First-principles data

formula; symmetry; system; method; volume [Å³ per atom]
Al2GaZr; I4/mmm, No. 139; at 5 GPa; SCAN; 16.7